According to time-dependent r²SCAN, Be1 Te2 Zn1 in No. 122 has an energy of the dominant peak in the electron energy-loss spectrum from time-dependent DFT of 16.2 eV. At the time-dependent r²SCAN level, AlV4S8 in F-43m shows an energy of the dominant peak in the electron energy-loss spectrum from time-dependent DFT of 22.4 eV.